| Crystal | Symmetry | Functional | Result |
|---|---|---|---|
| BiHKTl | P3m1 | r2SCAN50 | unit cell volume 116.5 Å³; number of formula units Z 1 |
| As$_2$CaCdNa$_2$ | Pmc2$_1$ | r²SCAN | unit cell volume 282.5 Å³; number of atoms in the cell 12 |
| CdMgP$_2$Sb$_2$Si$_2$ | C2 | PET-OMat-S (machine-learned potential) | unit cell volume 412.2 Å³; number of formula units Z 2 |
| IrNiSi$_4$ | R$\bar{3}$m | TPSS | cell volume (hexagonal axes) 256.5 Å³; number of formula units Z 3; volume per atom 14.25 Å³ |
| C$_5$H$_{10}$N$_{10}$S$_2$ | P$\bar{1}$ | HSE06+D3(BJ) | conventional cell volume 647.5 Å³; number of atoms in the cell 54 |
| Cu$_{12}$GaSi$_3$ | P4/mmm | r²SCAN | volume of the conventional unit cell 188.0 Å³; number of formula units Z 1 |
| Cr$_2$O$_3$ | R$\bar{3}$c | r²SCAN | unit cell volume (hexagonal axes) 290.5 Å³; number of formula units Z 6 |
| Na2CaTeBr2 | I4/mmm | r2SCAN+rVV10 | cell volume V 343.0 Å³; number of formula units Z 2 |